DFT results

Formula & Symmetry & Case & Theory & Result \\
\hline
K$_6$CdO$_4$ & P6$_3$mc & - & DFT (r2SCAN) & n(K 3p) per atom summed over filled states 6.0; VBM-referenced center of mass of the occupied K 3p partial DOS -13.15 eV; n(Cd 4d) per atom summed over filled states 10; VBM-referenced center of mass of the occupied Cd 4d partial DOS -6.51 eV; n(O 2p) per atom summed over filled states 5.4; VBM-referenced center of mass of the occupied O 2p partial DOS -0.52 eV \\
Zn$_5$Te$_4$S & Imm2 & iron incorporated on the zinc sublattice, site 2a at 0 0 0, in the growth that favours it most & r2SCAN+rVV10 with HSE06 band edges & E$_{form}$ (E$_F$ at midgap) 0.20 eV \\